Computed values

1. MgBeGeSiN4 in Pc: DFT-r2SCAN electronic permittivity by r2SCAN 4.51
2. LaZn₃N₃ in #194: DFT-r2SCAN electronic permittivity by r2SCAN 7.91
3. NaInW₂O₈ in #13: DFT-r2SCAN electronic permittivity by r2SCAN 4.02
4. Li₂Ca₂NdYF₁₂ in #143: DFT-r2SCAN electronic permittivity by r2SCAN 2.39
5. chalcopyrite CuBTe₂: DFT-r2SCAN electronic permittivity by r2SCAN 11.19
6. wadeite-type K₂TiSi₃O₉: DFT-r2SCAN electronic permittivity by r2SCAN 2.99